{"compound": "BaAuF4", "space_group": "I4/mcm", "method": "HSE06 hybrid DFT", "high-frequency dielectric constant": 2.52, "index of refraction": 1.59, "optical anisotropy Δn": 0.050, "sub-bandgap reflectance": 0.051, "α_el [Å³ per formula unit]": 8.71}